DFT results

When Cs3Be2Cl8 (No. 166) is calculated with HSE06 hybrid DFT, the calculated single-spin-channel band gap is 7.33 eV.

When Ti3Mn2Al (P4/mmm) is calculated with r2SCAN meta-GGA, the calculated band-gap energy is 0.00 eV.

When CuIn3P2Te2 (No. 115) is calculated with r2SCAN+rVV10, the formation energy is -0.33 eV atom⁻¹.

We ran r2SCAN meta-GGA on Ba5Sr4 (I4/mmm) and found that its resistivity × MFP, worst axis is 67.8 ×10⁻¹⁶ Ω m² and its spin polarization P of the electric current is 24 %.

We ran r2SCAN meta-GGA on CaCu2NiV2O8(OH)2 (No. 4) and found that its incompressibility is 85 GPa.

We ran HSE06 hybrid DFT on TiTaCr (Imma) and found that its calculated band-gap energy is 0.00 eV.

When PdAu6Zn (No. 139) is calculated with r2SCAN meta-GGA, the real part of the dielectric constant at a wavelength of 633 nm is -7.1 and the imaginary part of the dielectric function at 633 nm is 10.

When BaHgSe2 (No. 26) is calculated with SCAN, the formation energy is -1.33 eV atom⁻¹.

We ran r2SCAN+rVV10 on a learned potential's paths on Al migration by the interstitial mechanism in InAlAs2 (R3m) (charge: 3, path: the easiest) and found that its migration barrier is 1.28 eV.

When K3Pb2NpS6 (No. 12) is calculated with r2SCAN+rVV10 shifted to the HSE06 gap, the calculated optical absorption onset relative to E_g is 0.04 eV, the E_onset (direct absorption, α = 10/μm) is 2.35 eV, the optical absorption coefficient for vertical transitions at a wavelength of 589 nm is 5.7 per μm and the η_max of an ideal 0.5 μm thick solar cell (direct transitions only) is 30.7 %.

When BaAu7Ge2 (No. 65) is calculated with r2SCAN meta-GGA, the Ge 4p orbital occupancy per atom is 3.2 and the occupied Ge 4p band centre relative to E_F is -3.75 eV.

When Cs3WMoN5 (No. 161) is calculated with HSE06 hybrid DFT, the calculated E_g^dir is 2.32 eV and the ρ_calc is 5.26 g/cm3.

When a (101)-oriented NiUSe3 surface (No. 62) (top layer 2 Se, then U) is calculated with r2SCAN meta-GGA, the sphere-integrated magnetic moment of the topmost uranium atoms is 2.09 μ_B.

We ran r2SCAN meta-GGA on a (100)-oriented FePS surface (No. 14) (top layer S, then Fe) and found that its Δz of surface S (positive away from the slab center) is -0.10 angstrom.

When Y2MgS4 (No. 36) is calculated with r2SCAN meta-GGA (remark: without LO-TO splitting), the highest optical phonon frequency at Γ is 342 1/cm.

We ran r2SCAN-L on TiNBr (No. 166) (-1% uniaxial strain parallel to [11-20]) and found that its calculated minimum direct band gap is 1.300 eV.